First-principles data

CdZn₄O₅ (No. 119)
functional: DD-r2SCANH with spin-orbit coupling
calculated bandgap energy: 2.33 eV

P (P2/m)
functional: r2SCAN+rVV10
modulus of rigidity: 23.5 GPa
Young's modulus (Y): 57.2 GPa
negative ratio of transverse to axial strain: 0.22
theoretical density: 2.55 g/cm^3
modulus of hydrostatic compression: 23.8 GPa
universal anisotropy index A^U: 6.6
observed: P (cubic P4, I-43m): density = 1820 kg/m³, or 1.82 g/cm³ (298 K); P (red): bulk modulus = 10.9 GPa (298 K); P (white, I-43m): shear modulus = 1.77 GPa, Young's modulus = 4.61 GPa, Poisson's ratio = 0.335